Simulation summary

r2SCAN predicts that Sr6TiO8 (Fm-3m) has a Fröhlich binding energy for holes of 282 meV and an electron Fröhlich polaron binding energy of 233 meV.
r2SCAN gives AlZnON (No. 26) a Fröhlich binding energy for holes of 138 meV and an electron Fröhlich polaron binding energy of 71 meV.
r2SCAN gives magnesium heptaboride (No. 74) a Fröhlich binding energy for holes of 44 meV and an electron Fröhlich polaron binding energy of 34 meV.
r2SCAN gives InBiSe<sub>3</sub> (No. 160) a Fröhlich binding energy for holes of 25 meV and an electron Fröhlich polaron binding energy of 12 meV.
r2SCAN gives wurtzite-stannite Cu2HgGeS4 (Pmn21) a Fröhlich binding energy for holes of 16 meV and an electron Fröhlich polaron binding energy of 6 meV.
r2SCAN gives Cu2SiSe3 (Cc) a Fröhlich binding energy for holes of 8 meV and an electron Fröhlich polaron binding energy of 4 meV.